First-principles data

At the r²SCAN+rVV10 level, Cs₆HI₃Cl₂ in C2/m shows an electron m* at 10° relative to the a axis of 0.63 mₑ, an effective electron mass in the b direction of 0.70 mₑ and an electron m* at 10° relative to the a–b plane normal of 0.77 mₑ.
According to r2SCAN meta-GGA, IrPSe in P21/c has an effective electron mass in the b direction of 0.60 mₑ, an electron m* at 6° relative to the a axis of 0.74 mₑ and an electron m* at 6° relative to the a–b plane normal of 1.3 mₑ.
According to r2SCAN meta-GGA, TiMnRuRh in F4̄3m has a partial DOS of Ti 3d states at EF per eV and Ti atom of 0.95, a partial DOS of Mn 3d states at EF per eV and Mn atom of 0.41, a partial DOS of Ru 4d states at EF per eV and Ru atom of 0.84 and a partial DOS of Rh 4d states at EF per eV and Rh atom of 0.60.
According to r²SCAN+rVV10, Y₄AlSe₂ in Cmcm has an imaginary part of the interband dielectric function at 3 eV of 6.5 and an imaginary part of the interband dielectric function at 5 eV of 6.0.
According to r2SCAN meta-GGA, Tm₇S₉ in R3̄ has a volume of 22.4 Å3/atom.
According to r2SCAN meta-GGA, Zr₅Ga₆ in Cmmm has an elastic stiffness C44 of 70.8 GPa, an elastic stiffness C55 of 124 GPa and an elastic stiffness C66 of 69.3 GPa.
According to r²SCAN with HSE06 band edges, Mg on Cu's site in Na2CuH3 in Cmce has a trap level Et − Ev (0/1+) of 2.65 eV, a trap depth Ec − Et (0/1+) of 1.00 eV, a trap level Et − Ev (1-/0) of 2.66 eV and a trap depth Ec − Et (1-/0) of 0.98 eV.
According to r2SCAN meta-GGA, a (110) slab of Au₂AgZn in P4/mmm (thickness t = 6.3 Å) has a surface energy per unit area of 0.97 J/m2.